* Na2NpCl5 [Cmcm]: r2SCAN+U E_hull 73 meV per atom, volumetric mass density 3.02 g/cm³
* C16H20N2OS [P-1, No. 2]: r2SCAN+rVV10 E_hull 131 meV per atom, atomisation energy per atom 4.77 eV/atom, volumetric mass density 1.30 g/cm³
* PbMg6O8 [Fm-3m, No. 225]: r²SCAN E_hull 121 meV per atom, atomisation energy per atom 4.85 eV/atom, volumetric mass density 5.00 g/cm³, DFT+SOC formation energy -2.445 eV/atom
* Sr4BiO7 [P21, No. 4]: r²SCAN E_hull 52 meV per atom, atomisation energy per atom 4.78 eV/atom, volumetric mass density 5.75 g/cm³, DFT+SOC formation energy -2.302 eV/atom
* alpha-Zn2V2O7 [C2/c, No. 15]: r²SCAN E_hull 0.0 meV per atom, atomisation energy per atom 5.17 eV/atom, volumetric mass density 3.95 g/cm³
* ZnGaON [Pmc21, No. 26]: r²SCAN E_hull 42 meV per atom, atomisation energy per atom 4.10 eV/atom, volumetric mass density 5.89 g/cm³
* AcNiRuO6 [P312, No. 149]: r2SCAN+U E_hull 23 meV per atom, volumetric mass density 6.76 g/cm³, DFT+SOC formation energy -1.831 eV/atom
* popovite (Cu5O2(AsO4)2): r²SCAN E_hull 15 meV per atom, atomisation energy per atom 4.14 eV/atom, volumetric mass density 5.32 g/cm³